First-principles data

Q: What does r2SCAN+rVV10 give for AgMgInTe3 (Cm)?
A: The calculated density is 5.21 g cm⁻³, the decomposition energy (negative if stable) is 18 meV per atom and the E_coh is 3.07 eV/atom.

Task: estimate the rVV10 result for CdSn2I4Br2 (C2/m).
Answer: calculated density 4.985 g cm⁻³, ⟨dNN⟩ 3.030 Å, unit-cell edge length a 15.13 Å, lattice parameter b 4.386 Å, unit-cell edge length c 10.51 Å and conventional unit cell angle β 103.8 degrees

Q: What does r²SCAN give for CaZn4Te5 (I-4m2)?
A: The calculated density is 4.993 g cm⁻³, the ⟨dNN⟩ is 2.698 Å, the unit-cell edge length a is 4.400 Å, the unit-cell edge length c is 32.29 Å and the average distance from the Te site to its 4 nearest neighbors is 2.735 Å.

Q: What does r²SCAN give for Ba7Nb4MoO20 (P3m1)?
A: The calculated density is 5.84 g cm⁻³, the decomposition energy (negative if stable) is 7 meV per atom and the E_coh is 6.31 eV/atom.